Computed values

Compound & Symmetry & Functional & Result & measured \\
\hline
KSr3BiO6 & R-3c & r²SCAN & D$_{calc}$ 5.72 g/cm3; decomposition energy (negative if stable) 1 meV/atom; crystal binding energy relative to isolated atoms 4.60 eV atom⁻¹ & - \\
Bi4Te3S3 & Pm & GGA-PBE & D$_{calc}$ 6.61 g/cm3; decomposition energy (negative if stable) 5 meV/atom; crystal binding energy relative to isolated atoms 2.96 eV atom⁻¹ & - \\
TaSeS & P63mc & r2SCAN+rVV10 & D$_{calc}$ 7.75 g/cm3 & - \\
LiBaH$_{3}$ & #221 & r²SCAN & D$_{calc}$ 3.83 g/cm3; decomposition energy (negative if stable) -58 meV/atom; crystal binding energy relative to isolated atoms 2.75 eV atom⁻¹ & density = 3.756 g/cm³ (perovskite, X-ray powder diffraction) \\
AcGaF6 & R-3 & r2SCAN+rVV10 & D$_{calc}$ 6.96 g/cm3; crystal binding energy relative to isolated atoms 5.32 eV atom⁻¹ & - \\
Ba$_{2}$OIF & #67 & r2SCAN+rVV10 & D$_{calc}$ 5.19 g/cm3; decomposition energy (negative if stable) -50 meV/atom; crystal binding energy relative to isolated atoms 5.06 eV atom⁻¹ & - \\
KLaFeO3Cl & P4/nmm & r2SCAN+U & D$_{calc}$ 4.42 g/cm3; decomposition energy (negative if stable) 199 meV/atom & - \\
Ti$_{2}$CF$_{2}$ MXene & - & GGA-PBEsol & D$_{calc}$ 4.05 g/cm3; electronic density of states at the Fermi level N(E$_{F}$) 0.40 per eV per atom & - \\
CaPdTe & #62 & GGA-PBE & D$_{calc}$ 6.48 g/cm3; crystal binding energy relative to isolated atoms 3.73 eV atom⁻¹; electronic density of states at the Fermi level N(E$_{F}$) 0.01 per eV per atom & - \\
Cs$_{4}$PdSn$_{4}$ & #137 & GGA-PBE & D$_{calc}$ 4.53 g/cm3; decomposition energy (negative if stable) 23 meV/atom; crystal binding energy relative to isolated atoms 2.46 eV atom⁻¹ & - \\
RbTaB$_{2}$O$_{6}$ & #31 & r²SCAN & D$_{calc}$ 4.56 g/cm3; decomposition energy (negative if stable) -25 meV/atom; crystal binding energy relative to isolated atoms 6.59 eV atom⁻¹ & - \\
C$_{2}$H$_{5}$S$_{2}$Cl$_{9}$ & #1 & r2SCAN+D4 & D$_{calc}$ 1.77 g/cm3; decomposition energy (negative if stable) 138 meV/atom & - \\